DFT results

HfGe₄S₆ (#161); a fit to the RPA's screening (on r2SCAN's bands); inverse range of the screening 1.25 Å⁻¹
ordered CaTe₀.₅S₀.₅ (#160); a fit to the RPA's screening (on r2SCAN's bands); inverse range of the screening 1.12 Å⁻¹
Ag₂ZnIn₂S₅ (#8); a fit to the RPA's screening (on r2SCAN's bands); inverse range of the screening 1.23 Å⁻¹